First-principles data

r2SCAN meta-GGA predicts that Pt2PdNi3 (P3m1) (remark: another spin order may be lower) has a magnetic moment of 3.42 μB per formula unit.

rVV10 predicts that HfV2S6 (P-31m) (remark: another spin order may be lower) has a magnetic moment of 2.01 μB per formula unit.

r2SCAN meta-GGA predicts that TiO(SO4) (C2/c) has a magnetic moment of 0.00 μB per formula unit.

GGA-PBE gives V2WFe3Co6 (R3m) (remark: another spin order may be lower) a magnetic moment of 7.38 μB per formula unit.